We ran r2SCAN on Fe<sub>6</sub>BC (Pmc2<sub>1</sub>, No. 26) and found that its magnetisation μ<sub>0M</sub> is 2.11 T and its spin polarization ratio at the Fermi level is -48 %.

We ran r²SCAN with HSE06 band edges on Si vacancy in Ge3Si13 (P1) (site 1a at 0.5 0.56 0.81) (remark: further charges may be stable) and found that its acceptor level (0/-1) above E<sub>v</sub> is 0.70 eV and its acceptor level (0/-1) below E<sub>c</sub> is 0.40 eV.

When Cd<sub>3</sub>MgTeS<sub>3</sub> (P3m1, No. 156) is calculated with r²SCAN+rVV10, the net magnetic moment μ is 0.00 μB/atom.

We ran r2SCAN on melt-quenched amorphous Fe<sub>57</sub>B<sub>19</sub>Ga<sub>12</sub>Zr<sub>12</sub> (remark: a learned potential made the glass) and found that its volumetric mass density is 7.184 g cm⁻³ and its E<sub>form</sub> is -0.082 eV per atom.

When SnGaTi<sub>6</sub> (Amm2, No. 38) is calculated with r2SCAN, the atomic volume is 17.2 Å3/atom.

We ran r²SCAN+rVV10 on zinc chromite (ZnCr<sub>2</sub>O<sub>4</sub>) (Fd-3m, No. 227) (remark: in its own antiferromagnetic order) and found that its net magnetic moment μ is 0.00 μB/atom.

When cubic CaZrF6 (Fm-3m) is calculated with r2SCAN, the ρ<sub>calc</sub> is 2.62 g cm⁻³, the E<sub>hull</sub> (compound itself excluded from the hull) is 38 meV/atom and the E<sub>coh</sub> is 5.74 eV per atom.

When a complex of a C substitutional on O and a Cl substitutional on O in baddeleyite (zirconia) is calculated with r2SCAN (remark: a level of C_O–Cl_O may be missing), the transition level (+4/+3) above E<sub>v</sub> is 1.89 eV, the transition level (+3/-1) above E<sub>v</sub> is 2.11 eV and the double acceptor level (-1/-2) above E<sub>v</sub> is 4.24 eV.

When Cs<sub>6</sub>I<sub>3</sub>Cl<sub>2</sub>F (C2/m, No. 12) is calculated with r²SCAN+rVV10, the nearest-neighbour Cs–F distance is 3.11 Å, the nearest-neighbour Cs–Cl distance is 3.45 Å and the nearest-neighbour Cs–I distance is 3.72 Å.

We ran r2SCAN on CuGe<sub>2</sub>As<sub>3</sub> (Imm2, No. 44) and found that its free-carrier plasma frequency is 1.85 eV, its square root of the mean-square Fermi velocity is 5.87 ×10⁵ m/s, its resistivity–mean free path product (ρλ) is 88.1 ×10⁻¹⁶ Ω m², its smallest principal plasma frequency is 1.06 eV, its highest plasma frequency ω<sub>p</sub> in any direction is 2.53 eV and its resistivity × MFP along the best axis is 49.0 ×10⁻¹⁶ Ω m².

We ran r²SCAN+rVV10 on PdVTe<sub>4</sub> (Cm, No. 8) and found that its heat of formation is -0.35 eV per atom.

We ran r²SCAN+rVV10 on a neutral Te vacancy in HgZnTe2 (I-42d) (Te-rich) (remark: ends as Hg on Te's site beside a vacancy of Hg) and found that its ΔM<sub>tot</sub> is 0.0 μ_B.

We ran GFN1-xTB (tight binding) on Ge<sub>3</sub>Si<sub>6</sub>C (Cm, No. 8) (remark: doubtful: the gap is so narrow that the bands may be inverted) and found that its electron band mass is 0.44 m_e.

When a Ti-on-Cu antisite defect in TiCuNaS<sub>3</sub> (Pnma, No. 62) (in the growth that favours it most) is calculated with r²SCAN with HSE06 band edges, the charge-state +1 formation energy (E<sub>F</sub> at the VB maximum) is 0.08 eV.

We ran PBEsol on In<sub>4</sub>AgMg<sub>5</sub> (P4/mmm, No. 123) and found that its frequency of the lowest Γ-point optical mode (negative values denote imaginary frequencies) is 28.16 1/cm.

When holes in MgS (F-43m) is calculated with HSE06 + spin-orbit coupling, the 600 K Seebeck coefficient when doped to 1e+18 carriers per cubic centimeter is 792 μV K⁻¹, the 600 K Seebeck coefficient when doped to 1e+19 carriers per cubic centimeter is 594 μV K⁻¹, the 600 K Seebeck coefficient when doped to 1e+20 carriers per cubic centimeter is 397 μV K⁻¹ and the 600 K Seebeck coefficient when doped to 1e+21 carriers per cubic centimeter is 210 μV K⁻¹.